Formula; Space group; Functional; Remark; Result
trigonal BiHgCsF₆; P3, #143; r2SCAN; -; unit cell volume (Z = 1) 142.9 Å³
trigonal CoIrCeO₆; P312, #149; HSE06; -; "unit cell volume (9 atoms) 105.0 Å³; volume per atom 11.67 Å³"
trigonal PbSrK₂Ge₂O₇; P3, #143; LAK; -; conventional cell volume (Z = 1) 238.0 Å³
orthorhombic CH₈BN; Pnma, #62; r2SCAN+rVV10; -; "cell volume V 334.8 Å³; number of formula units Z 4"
rhombohedral HgAsSe₂; R3̄m, #166; PBEsol; -; volume of the conventional unit cell (hexagonal axes, Z = 3) 267.3 Å³
orthorhombic InGaMn; Amm2, #38; MACE-MPA-0 (machine-learned potential); -; volume of the conventional unit cell (Z = 4) 229.1 Å³
rhombohedral CrV₃Nb₂; R3̄m, #166; r2SCAN; -; conventional cell volume (hexagonal axes, 18 atoms) 265.9 Å³
orthorhombic Ir₂EuBaGe₆; Amm2, #38; r2SCAN; -; "cell volume 409.9 Å³; number of formula units Z 2"
monoclinic Au₃LaSi₂; C2/m, #12; r2SCAN; -; "unit cell volume 473.5 Å³; number of formula units Z 4"
tetragonal In₂NaCsSi₂; P4mm, #99; HSE06; -; "unit cell volume 185.2 Å³; number of formula units Z 1"
Ca8Te3SeF8; C2/m; PBEsol; -; cell volume V (Z = 2) 745.2 Å³
orthorhombic PbCsBr₃; Cmcm, #63; r2SCAN; -; "unit cell volume 777.3 Å³; number of formula units Z 4"
2H-ZnS; -; PBE; -; conventional cell volume (4 atoms) 80.72 Å³
V2O3; C2/c; r2SCAN+U; -; cell volume V (20 atoms) 202.8 Å³
cubic NiMoWTi; F4̄3m, #216; EAM (force field); -; "volume of the conventional unit cell 244.6 Å³; number of formula units Z 4"
MgO; Fm-3m; HSE06; -; cell volume V (8 atoms) 74.16 Å³
cubic LiBC₄N₄; P4̄3m, #215; r2SCAN; -; "conventional cell volume 165.5 Å³; number of atoms in the cell 10"
CuScSSe; Pmm2; r2SCAN; -; "conventional cell volume 90.03 Å³; number of formula units Z 1; volume per atom 22.51 Å³"
rhombohedral Sb₂Se₂Te; R3m, #160; PBE+D3(BJ); -; "volume of the conventional unit cell (hexagonal axes) 417.8 Å³; number of atoms in the cell 15; volume per atom 27.85 Å³"
rhombohedral ordered In₀.₅Ga₀.₅O; R3̄m, #166; r2SCAN; -; "unit cell volume (hexagonal axes) 149.5 Å³; number of atoms in the cell 12; volume per atom 12.46 Å³"
tetragonal Co₆FeMn; P4/mmm, #123; MACE-MPA-0 (machine-learned potential); -; "unit cell volume 90.07 Å³; number of formula units Z 1; volume per atom 11.26 Å³"
tetragonal ordered CuIn₀.₅Al₀.₅S₂; I4̄2m, #121; HSE06; -; "unit cell volume 320.0 Å³; number of atoms in the cell 16"
CrGa; P21; PBEsol; doubtful: it relaxed to a cell whose proportions differ from the given one's by over 8%; "unit-cell volume 104.5 Å³; number of formula units Z 4"
rhombohedral Cu₂Ba₅Sb₂Te₃; R3̄m, #166; r2SCAN; -; volume of the unit cell (hexagonal axes, 36 atoms) 1301 Å³
trigonal SnGaK₇Rb; P3m1, #156; r2SCAN; -; "unit-cell volume (10 atoms) 630.2 Å³; volume per atom 63.02 Å³"
tetragonal Co₆TiHfSc₄; I4/mmm, #139; PBEsol; -; "conventional cell volume 346.0 Å³; number of formula units Z 2"
triclinic InB₄AsPSb₃; P1, #1; PBEsol; -; "cell volume 177.6 Å³; number of formula units Z 1"
SiO2; C2/c; PBE; -; "cell volume 373.2 Å³; number of formula units Z 8"
tetragonal MgCaF₄; P4/mmm, #123; PBE; -; "unit-cell volume 72.93 Å³; number of atoms in the cell 6"
monoclinic CdZn₂CoMg₂; C2/m, #12; PBEsol; -; unit-cell volume (12 atoms) 192.7 Å³
rhombohedral GaIrFe₆; R3̄m, #166; r2SCAN; -; conventional cell volume (hexagonal axes, Z = 3) 300.2 Å³
cubic Pt₂Li; Fd3̄m, #227; PET-OMat-S (machine-learned potential); -; "unit cell volume 410.9 Å³; number of atoms in the cell 24"